* InS2Sc (space group P63/mmc): PBEsol volume of the conventional unit cell (8 atoms) 171.2 Å³
* CaLa2Ru (space group Pnma): r2SCAN volume of the conventional unit cell 509.8 Å³, number of atoms in the cell 16
* trigonal K3NaO8Se2: r2SCAN volume of the conventional unit cell (14 atoms) 220.9 Å³
* CaCu2O8Sb2Sr2 (space group I4/mmm): r2SCAN+rVV10 volume of the conventional unit cell (30 atoms) 420.5 Å³, volume per atom 14.02 Å³
* BaCa2S3 (space group Immm): PBEsol volume of the conventional unit cell (Z = 2) 318.6 Å³, volume per atom 26.55 Å³
* IMgSbSe2 (space group C2/m): PET-OMat-S (machine-learned potential) volume of the conventional unit cell (20 atoms) 576.8 Å³
* GeTeSe (space group P21/m): HSE06+D3 volume of the conventional unit cell (Z = 2) 149.8 Å³
* B2CoFeY (space group I-4m2): r2SCAN volume of the conventional unit cell (10 atoms) 120.0 Å³
* akimotoite (magnesium metasilicate) (space group R-3): PBE volume of the conventional unit cell (hexagonal axes, Z = 6) 274.8 Å³
* monostrontium ruthenate (SrRuO3) (space group P4/mmm): PET-OMat-S (machine-learned potential) volume of the conventional unit cell (Z = 1) 62.55 Å³, volume per atom 12.51 Å³
* La2Zn3P4 (space group P63/mmc): r2SCAN+rVV10 volume of the conventional unit cell 392.9 Å³, number of atoms in the cell 18
* alpha-stannous telluride: LDA volume of the conventional unit cell (hexagonal axes) 180.8 Å³, number of atoms in the cell 6
* Na4Te3 (space group I-43d): r2SCAN+rVV10 volume of the conventional unit cell (28 atoms) 808.9 Å³, volume per atom 28.89 Å³
* Ag2Cu2FP (space group P4mm): LDA volume of the conventional unit cell (6 atoms) 85.75 Å³
* AlGaSe3 (space group Cc): r2SCAN+rVV10 volume of the conventional unit cell 493.0 Å³, number of atoms in the cell 20
* dhcp lanthanum metal (space group P63/mmc): rev-vdW-DF2 volume of the conventional unit cell 140.6 Å³, number of atoms in the cell 4
* Li3O4Rh (space group Cmmm): r2SCAN volume of the conventional unit cell 140.1 Å³, number of formula units Z 2
* BaPtTe6 (space group P-1): HSE06 volume of the conventional unit cell 345.5 Å³, number of formula units Z 1
* TiNi3 (space group R-3m): r2SCAN volume of the conventional unit cell (hexagonal axes) 410.8 Å³, number of formula units Z 9
* Mg4SSe2Te (space group R3m): PET-OMat-S (machine-learned potential) volume of the conventional unit cell (hexagonal axes) 664.7 Å³, number of formula units Z 3
* BePr2Sb4 (space group P-4m2): r2SCAN volume of the conventional unit cell (7 atoms) 187.6 Å³
* Br4I2Rb2Sn (space group I4/m): r2SCAN+rVV10 volume of the conventional unit cell 650.7 Å³, number of atoms in the cell 18
* chromous orthosilicate (Cr2SiO4) (space group Fddd): r2SCAN+rVV10 volume of the conventional unit cell (56 atoms) 599.8 Å³, volume per atom 10.71 Å³
* Mg4N6SnTa (space group C2): r2SCAN volume of the conventional unit cell 256.6 Å³, number of atoms in the cell 24